Computed values

| formula | symmetry | system | functional | result |
|---|---|---|---|---|
| Sr7Nb6O21 | R-3, no. 148 | inner-shell 1s electrons of O atoms, reference: IrO2, in space group 136 | r²SCAN | binding energy from the Fermi level 530.55 eV; binding energy shift 0.55 eV; initial state part of the shift -0.27 eV; screening part of the shift 0.82 eV |
| orthorhombic VIr | - | inner-shell 4f electrons of Ir atoms, reference: iridium, in space group 225 | r²SCAN | binding energy from the Fermi level 60.55 eV; binding energy shift -0.25 eV; initial state part of the shift -0.48 eV; screening part of the shift 0.22 eV |
| rutile TaO2 | P42/mnm | O 1s core level | HSE06 | binding energy from the Fermi level 530.53 eV |
| Rb2Sc2InTe6 | C2/m | Te 3d core level, reference: NiTe2, in space group 164 | r²SCAN | binding energy from the Fermi level 571.20 eV; binding energy shift -1.42 eV; initial state part of the shift -1.87 eV; screening part of the shift 0.45 eV |